Computed values

crystal  symmetry  case  method  cutoff frequency for 50% of the phonon heat transport in 100 nm grains [1/cm]  cutoff frequency for 90% of the phonon heat transport in 100 nm grains [1/cm]
NaFe(SeO4)2  C2/m  T/K = 300  r²SCAN+U  68  253
CdZnSn2Sb4  I-4  at 300 K  r²SCAN+rVV10  42  96
Ho2NiB4O10  P21/c  T/K = 600  r²SCAN+U  86  680
SrAlTaO5  C2/c  at 300 K  r2SCAN  90  375